Simulation summary

| Formula | Symmetry | Case | Method | Result |
|---|---|---|---|---|
| tetragonal Ba$_4$AlP$_4$ | P4$_2$/nmc | - | r2SCAN+rVV10 | magnetic moment on the phosphorus atom 0.10 μ_B |
| tetragonal Zr$_2$VBi | I4/mcm | u: 3.9, double counting: fixed, bands: pbesol, kelvin: 600 | PBEsol+DMFT at 600 K with U = 3.9 eV and a fixed double counting, paramagnetic | band gap of the paramagnetic state from DMFT 0.0 eV; largest persistent on-site moment along one axis in the paramagnetic DMFT solution 2.21 μ_B; maximum DMFT instantaneous local moment √⟨m_z²⟩ 2.81 μ_B |
| rhombohedral Sr$_3$Y$_3$MgTe$_8$ | R-3m | - | r2SCAN+rVV10 | N(E$_F$) with SOC 0.24 per eV per atom |
| AuIn2 | Fm-3m | Mo substituting for Au, 1 in 8 | SOGGA | DOS within ~0.4 eV of E$_F$ 0.408 states/eV per atom |
| tetragonal Na$_3$AuO$_2$ | P4$_2$/mnm | electrons | HSE06 + spin-orbit coupling | thermopower at 600 K for a doping level of 1e+18 cm⁻³ -646 μV/K; thermopower at 600 K for a doping level of 1e+19 cm⁻³ -448 μV/K; thermopower at 600 K for a doping level of 1e+20 cm⁻³ -260 μV/K; thermopower at 600 K for a doping level of 1e+21 cm⁻³ -120 μV/K |
| tetragonal Sr$_2$IrAu$_3$Ge$_4$ | P-4m2 | - | r²SCAN | bulk resistivity times mean free path along the axis where the product is largest 50.6 ×10⁻¹⁶ Ω m² |
| rhombohedral La$_3$Pt$_2$ | R-3 | - | r²SCAN | density of states at the Fermi energy 0.89 per eV per atom |
| trigonal Sn$_3$S$_2$Se$_2$Te$_2$ | P3m1 | P3m1 order with 0% unlike pairs | r2SCAN+D3(BJ) | ΔE$_f$ -0.3 eV/atom |
| Sc2MoO6 | P321 | - | r²SCAN | ΔE$_f$ -3.1 eV/atom |
| CaAl2As2O7 | R32 | (0001) surface, ending in half a plane of Ca over 3 O, from the bulk band edges | HSE06 | surface ionisation energy 6.1 eV |
| RbClO4 | P6222 | - | HSE06 | calculated minimum direct band gap 7.40 eV |
| BaIrO3 | Cmcm | - | r²SCAN | mean Bader charge on barium atoms 1.56 e; mean Bader charge on iridium atoms 1.66 e; mean Bader charge on oxygen atoms -1.08 e |
| orthorhombic Co$_5$NiAl$_6$ | Cmmm | - | r²SCAN | ρ$_{calc}$ 6.296 g/cc; average nearest-neighbor distance ⟨d$_{NN}$⟩ 2.443 angstrom; length of lattice vector a 4.005 angstrom; lattice constant b 12.01 angstrom; cell length c 5.649 angstrom; mean Co-site bond distance (CN = 8) 2.449 angstrom |
| monoclinic K$_4$AuCuAs$_2$ | C2/m | - | MS1 | hole effective mass m$_h$* harmonically averaged over directions 1.687 m_e |
| CoSeO₃·H₂O | No. 14 | - | HSE06 | optical permittivity ε$_{opt}$ 3.13; refr. index 1.77; birefringence magnitude 0.151; sub-bandgap reflectance 0.077; electronic polarizability 8.56 Å³ per formula unit |
| tetragonal Co$_3$Si | I4/mcm | - | r²SCAN | density of states at the Fermi energy 0.75 per eV per atom |